Calculated properties

Formula & Symmetry & Functional & Result \\
\hline
Y3Ag2Al & P4/mmm & r2SCAN & conventional cell volume (Z = 1) 142.5 Å³; volume per atom 23.75 Å³ \\
InGe2SbSe5 & #156 & rev-vdW-DF2 & conventional cell volume (Z = 1) 221.2 Å³; volume per atom 24.58 Å³ \\
In3NbS4 & #217 & r2SCAN+rVV10 & conventional cell volume 426.5 Å³; number of atoms in the cell 16 \\
SrCaCo4C4 & I422 & r2SCAN & conventional cell volume 301.8 Å³; number of formula units Z 2; volume per atom 15.09 Å³ \\
BiAlCl6 & #148 & PBEsol & conventional cell volume (hexagonal axes, Z = 3) 576.0 Å³ \\
MgPd5 & #189 & HSEsol & conventional cell volume (6 atoms) 88.22 Å³ \\
AgIn & #194 & PET-OMAD-S (machine-learned potential) & conventional cell volume 88.92 Å³; number of atoms in the cell 4 \\
Ba2Nb7H2O8 & I4/mmm & r2SCAN & conventional cell volume 541.9 Å³; number of atoms in the cell 38 \\